DFT results

Ta3MoC4 (I4/mmm); PET-MAD-S 1.6 (machine-learned potential); cell volume: 174.4 Å³; number of atoms in the cell: 16
triclinic (N2O)(SO2F2)3 (No. 1); r2SCAN+rVV10; volume of the conventional unit cell: 252.2 Å³; number of formula units Z: 1; volume per atom: 14.01 Å³
orthorhombic BaSrPb2Zn2N4 (No. 38); r²SCAN; cell volume V: 396.2 Å³; number of atoms in the cell: 20
rhombohedral Y3Ag2Al7 (No. 166); r²SCAN; cell volume V (hexagonal axes, Z = 3): 696.6 Å³
hexagonal tungsten diphosphide (No. 194); r²SCAN; unit cell volume: 99.84 Å³; number of formula units Z: 2
Ba2In6Ga3 (P-62m); r²SCAN; conventional cell volume (Z = 1): 305.1 Å³
Rb3LaSb2O6 (P-3m1); HSE; unit-cell volume (Z = 1): 260.3 Å³
monoclinic Cs4Na2Tl2Pb7 (No. 5); r²SCAN; cell volume V (Z = 2): 1419 Å³
orthorhombic Tc3Fe13 (No. 38); r²SCAN; volume of the conventional unit cell: 389.8 Å³; number of atoms in the cell: 32
monoclinic BaRh2Si2 (No. 14); r²SCAN; cell volume (Z = 4): 408.8 Å³; volume per atom: 20.44 Å³
rhombohedral NaGeAs (No. 160); optB88-vdW; cell volume V (hexagonal axes): 213.3 Å³; number of formula units Z: 3
Rh2Cu3 (R-3m); HSE03; unit-cell volume (hexagonal axes): 191.6 Å³; number of formula units Z: 3
beta-tin (No. 141); r²SCAN; cell volume V (4 atoms): 110.2 Å³
B2 YAu (No. 221); PET-MAD-S 1.6 (machine-learned potential); volume of the conventional unit cell (2 atoms): 46.61 Å³
naquite (iron monosilicide); PET-MAD-S 1.6 (machine-learned potential); unit-cell volume (Z = 4): 85.70 Å³
MgCd2O3 (Cmc21); MACE-MPA-0 (machine-learned potential); unit cell volume (24 atoms): 366.2 Å³
monoclinic In2PAs (No. 8); PET-OMat-S (machine-learned potential); cell volume V (24 atoms): 672.6 Å³
FeSe2 (P63/mmc); DFT-LDA; volume of the unit cell (6 atoms): 107.3 Å³
silver; TPSS; unit cell volume: 68.38 Å³; number of atoms in the cell: 4; volume per atom: 17.10 Å³
pyrite-type copper diselenide; r²SCAN; unit-cell volume (12 atoms): 230.6 Å³; volume per atom: 19.22 Å³
PbCdSeTe (P-4m2); r²SCAN; unit cell volume (Z = 2): 300.8 Å³
tetragonal LaYZr2 (No. 99); r²SCAN; unit cell volume: 117.8 Å³; number of formula units Z: 1
Zr2TiSb (P4/mmm); GGA-PBEsol; unit cell volume (Z = 1): 79.39 Å³; volume per atom: 19.85 Å³
villiaumite (sodium fluoride); GGA-PBE; unit cell volume: 103.7 Å³; number of atoms in the cell: 8; volume per atom: 12.96 Å³